First-principles data

crystal & space group & system & functional & result \\
\hline
2H-SnS2 & P-3m1 & - & r2SCAN+rVV10 & calculated E_P at the smallest direct gap 0.19 eV \\
ferroelectric NaNO₂ & - & -1% isotropic strain within the (010) plane & DFT (PBEsol) & lowest optical-branch frequency at the BZ center (negative for an imaginary mode) 131.0 cm⁻¹ \\